Calculated properties

[HSE06] BeZnGe2As4 [I-4, tetragonal], Be 1s XPS peak: electron binding energy with the valence band edge Ev taken as zero = 111.74 eV
[HSE06] TlPt2Se3 [P-3m1, trigonal], Se 3d5/2 XPS peak: electron binding energy with the valence band edge Ev taken as zero = 53.37 eV